| Crystal | Space group | Case | Functional | Remark | Result |
|---|---|---|---|---|---|
| Ca4 Ge1 N4 | P2₁/c | germanium-on-nitrogen antisite defect, at (0.4, 0.52, 0.61) on a 4e lattice site | DD-RSH-CAM | further charges may be stable | triple donor level (2+/3+) above Ev 0.44 eV; triple donor level (2+/3+) below Ec 2.46 eV; double donor level (+/2+) above Ev 0.95 eV; double donor level (+/2+) below Ec 1.95 eV; donor level (0/+) above Ev 1.53 eV; donor level (0/+) below Ec 1.37 eV |
| ordered Ba₀.₅Ca₀.₅ | P4/nmm | - | r²SCAN | - | Ba 5d PDOS at EF (states/eV/Ba atom) 0.77; Ca 3d PDOS at EF (states/eV/Ca atom) 0.41 |
| As3 Ga6 In1 P4 | Cm | neutral phosphorus monovacancy (site 2 of 4), 42-atom host supercell | N12 | doubtful | net spin magnetisation per cell 0.055 μ_B; maximum spin magnetic moment on a single atom 0.006 μ_B |
| Br1 Ge1 I2 Tl1 | I4cm | - | r2SCAN+rVV10 | - | E_f -0.52 eV atom⁻¹ |
| amorphous Si57Ba18B13Y12 oxide | - | - | r²SCAN | a learned potential made the glass | static k value 7.52 |
| intermetallic CaPdAuGa₂ | P4/nmm | - | HISS | - | computed band gap Eg 0.00 eV |
| intermetallic Sr₈Rh₅ | Pm3̄m | - | r²SCAN | - | reflectivity (450 nm) 42 %; reflectivity (550 nm) 46 %; reflectivity (633 nm) 57 %; reflectivity (650 nm) 58 % |
| barium ruthenium iridium germanide (BaRuIrGe₂) | I4̄m2 | - | r²SCAN | - | Vzz at the Ba nucleus -15.6 ×10²¹ V/m²; asymmetry parameter η of the Ba EFG tensor 0.00; magnitude of CQ(Ba) 89.2 MHz; Ba NQR frequency ν_NQR (highest line) 44.6 MHz; asymmetry parameter η of the Ru EFG tensor 0.00 |
| crystalline Ag3Ta on amorphous Al2O3 with 4.5 O/nm² between them | - | - | r²SCAN | a learned potential made the glass; this method failed its lab check | effective workfunction Φ_eff 4.847 eV |
| Y8C3Se3S | R-3m | - | r²SCAN | - | ωp 2.58 eV; √⟨v_F²⟩ 4.09 ×10⁵ m/s; bulk resistivity × electron mean free path 33.1 ×10⁻¹⁶ Ω m²; smallest principal plasma frequency 2.12 eV; maximum Drude plasma frequency 2.78 eV; figure of merit ρλ along the optimal transport axis 28.1 ×10⁻¹⁶ Ω m² |
| calcium lanthanum manganese germanide (CaLaMn₄Ge₄) | P4/mmm | - | r²SCAN | doubtful | polycrystalline shear modulus in the Voigt-Reuss-Hill approximation 52.21 GPa; Young's modulus (Voigt–Reuss–Hill average) 126.4 GPa; elastic constant C11 136.8 GPa; elastic constant C12 30.23 GPa; elastic constant C13 46.18 GPa; elastic constant C33 138.2 GPa |
| yttrium indium sulfide (YIn₃S₆) | P2₁/m | indium self-interstitial | r2SCAN with HSE06 band edges | further charges may be stable | triple donor level (2+/3+) above Ev 1.45 eV; triple donor level (2+/3+) below Ec 0.52 eV; double donor level (+/2+) above Ev 1.48 eV; double donor level (+/2+) below Ec 0.50 eV; donor level (0/+) above Ev 1.97 eV; donor level (0/+) below Ec 0.01 eV |